Calculated properties

Compound  Symmetry  Functional  Result
CaNi₂P₄  I4/mmm  vdW-DF3-opt1  volume of the conventional unit cell (Z = 2) 228.5 Å³; volume per atom 16.32 Å³
claudetite I (As₂O₃)  -  r2SCAN+D4  conventional cell volume 310.6 Å³; number of atoms in the cell 20